Computed values

At the PBE level, FePd [R-3m, #166] shows a total magnetic moment of 3.27 μB per formula unit.
According to r²SCAN+rVV10, Cs4CaF6 [R-3c] has a total magnetic moment of 0.00 μB per formula unit.
At the r2SCAN level, Ba5Rh2 [C2/c] shows a total magnetic moment of 0.00 μB per formula unit.
At the HSE06 level, CaHgF4 [Cmmm, #65] shows a total magnetic moment of 0.00 μB per formula unit.
According to r²SCAN+SOC, VIr [Pm-3m] has a total magnetic moment of 1.89 μB per formula unit.
According to r²SCAN+U, Cu7ZnCr8O32 [P-1, #2] has a total magnetic moment of 1.00 μB per formula unit.
At the r²SCAN+rVV10 level, Sc2Fe3Cu [P63/mmc, #194] shows a total magnetic moment of 5.63 μB per formula unit.
At the r²SCAN+U level, NiGe(OH)6 [P21, #4] (remark: the magnetic order is undecided) shows a total magnetic moment of 0.00 μB per formula unit.
According to r²SCAN+U, Rb2BaCr3F12 [R-3m, #166] has a total magnetic moment of 10.00 μB per formula unit.
At the r²SCANh level, BaCuSeF [P4/nmm, #129] shows a total magnetic moment of 0.00 μB per formula unit.
According to r2SCAN, Zn3WO5 [Pmc21, #26] has a total magnetic moment of 0.00 μB per formula unit.
At the PBE+U level, Cr9Cu3O16 [C2, #5] (remark: another spin order may be lower) shows a total magnetic moment of 25.00 μB per formula unit.
According to AM05, half-Heusler NiFeSb (remark: not the ground state) has a total magnetic moment of 3.38 μB per formula unit.
At the r²SCAN+rVV10 level, KAlTe2 [I4/mcm, #140] shows a total magnetic moment of 0.00 μB per formula unit.
According to r2SCAN, Zn2GeO3 [P21, #4] has a total magnetic moment of 0.00 μB per formula unit.
According to r²SCAN+rVV10, RbScTiO4 [P-1, #2] has a total magnetic moment of 0.00 μB per formula unit.
At the r2SCAN level, Nd2Tb4O8(O2) [C2/m] (remark: 4f moments left out) shows a total magnetic moment of 0.00 μB per formula unit.
According to HSEsol, Ba6PtTi5O18 [P3m1, #156] has a total magnetic moment of 0.00 μB per formula unit.
At the TM level, Mn5Au7 [C2/m, #12] (remark: another spin order may be lower) shows a total magnetic moment of 21.04 μB per formula unit.
According to r2SCAN, TlAgPb2F6 [P3m1, #156] has a total magnetic moment of 0.00 μB per formula unit.
At the r2SCAN level, Li2BeSiO4 [I-4, #82] shows a total magnetic moment of 0.00 μB per formula unit.
According to r2SCAN, TaMoNiBe3 [R3m, #160] has a total magnetic moment of 0.00 μB per formula unit.
At the r²SCAN+rVV10 level, CsSrCl3 [Pnma, #62] shows a total magnetic moment of 0.00 μB per formula unit.
According to r²SCAN+rVV10, Pd4Pt2Au3Bi [I4/mmm, #139] has a total magnetic moment of 0.00 μB per formula unit.